Crystal, Space group, Case, Theory, Remark, Result
GaInAu2S4, "I-42m, #121", -, r2SCAN, doubtful: two programs disagree under PBEsol, c lattice constant 11.68 Å
Ag9Cu, P4/m, -1.5% biaxial strain in the (100) plane, r2SCAN, -, c lattice constant 3.982 Å; crystal density 10.35 g/cm³; mean nearest-neighbour (NN) spacing 2.805 Å; shortest Ag–neighbor distance in the first coordination shell 2.785 Å; largest Ag–ligand distance in the first coordination shell 2.956 Å; relative change in the (100) interplanar spacing 2.062 %